{"compound": "Ti5FeRh6", "space_group": "Immm, #71", "method": "DFT (r2SCAN)", "m(Fe) [μ_B]": 2.92}
{"compound": "YMgInS4", "space_group": "Imma", "system": "S vacancy, site 8h at 0 0.02 0.25", "method": "DD-RSH-CAM", "remark": "further charges may be stable", "E(0/2+) - E_VBM [eV]": 1.87, "E_CBM - E(0/2+) [eV]": 0.35}
{"compound": "Zr5ZnSb3 (10-10)", "space_group": "P6_3/mcm, #193", "system": "terminated by Sb over Zr", "method": "DFT (r2SCAN)", "mean tensile surface stress (τ_11 + τ_22)/2 [N/m]": 2.5}
{"compound": "Mg2HgTe3", "space_group": "Cc, #9", "system": "temperature: 300, mass of: Hg, mass: 24.3", "method": "Boltzmann equation in r²SCAN+rVV10, with Hg's mass set to 24.3", "four-phonon scattering fraction for heat-carrying modes at 300 K from the Boltzmann transport equation with r2SCAN and an altered atomic mass for one element [%]": 29.4, "phonon MFP at 50% κ_L accumulation at 300 K from the r2SCAN BTE with the atomic mass of one element modified [nm]": 116.3, "r2SCAN phonon thermal conductivity in the a direction at 300 K from Boltzmann transport theory with one element's mass artificially altered [W/mK]": 3.51, "b-axis lattice thermal conductivity at 300 K (BTE, r2SCAN) with the atomic mass of one element changed [W/mK]": 3.35, "c-axis lattice thermal conductivity at 300 K from the Boltzmann transport equation in r2SCAN with the atomic mass of one element altered [W/mK]": 3.60}
{"compound": "ZrNi4Ag", "space_group": "F-43m, #216", "method": "DFT (r2SCAN)", "Drude plasma frequency [eV]": 3.65, "root mean square (RMS) electron velocity on the Fermi surface [×10⁵ m/s]": 3.30, "ρ_0λ product [×10⁻¹⁶ Ω m²]": 12.4}
{"compound": "AgB2O4", "space_group": "I-42d", "method": "DFT (r2SCAN)", "mean phonon frequency ⟨ω⟩ for Ag atoms [1/cm]": 157, "mean phonon frequency ⟨ω⟩ for B atoms [1/cm]": 823, "mean phonon frequency ⟨ω⟩ for O atoms [1/cm]": 582}
{"compound": "Ti4SnC2Te", "space_group": "P-6m2, #187", "method": "DFT (r2SCAN)", "main component V_zz of the EFG tensor at Sn [×10²¹ V/m²]": -31.3, "asymmetry parameter η of the Sn EFG tensor": 0.00, "main component V_zz of the EFG tensor at C [×10²¹ V/m²]": 0.18, "asymmetry parameter η of the C EFG tensor": 0.00, "main component V_zz of the EFG tensor at Te [×10²¹ V/m²]": 1.57, "asymmetry parameter η of the Te EFG tensor": 0.00}
{"compound": "gamma-TeO2", "method": "DFT (r2SCAN)", "elastic constant C44 [GPa]": 46.3, "elastic constant C55 [GPa]": 42.2, "elastic constant C66 [GPa]": 28.4}
{"compound": "Li4AuTl3", "space_group": "P4/mmm, #123", "method": "DFT (r2SCAN)", "unscreened free-carrier plasma energy ħω_p [eV]": 7.82, "unscreened plasma energy (minimum over polarisation directions) [eV]": 7.36, "lowest plasmon frequency [eV]": 9.46, "localized surface plasmon resonance quality factor −ε_1/ε_2 at 633 nm": 2.0, "solar absorptance at zero transmittance [%]": 13, "visible light transmission (VLT) through a 10 nm film [%]": 27}
{"compound": "F-43m ZnTe(110)/I-42d CdSnP2(101) stack", "method": "r²SCAN+rVV10", "separation work [J/m^2]": 0.58, "shortest interfacial contact distance [angstrom]": 2.27, "dipole potential step across the interface [eV]": -0.06}
{"compound": "PdF5", "space_group": "C2/c, #15", "method": "r²SCAN+rVV10", "hull distance [meV/atom]": 34, "cohesion energy [eV/atom]": 2.62, "density [g/cm^3]": 4.61}
{"compound": "Co2ZrSi2", "space_group": "I4/mmm, #139", "method": "DFT (r2SCAN)", "density of states N(E) averaged over approximately E_F ± 0.4 eV [states/eV per atom]": 0.489}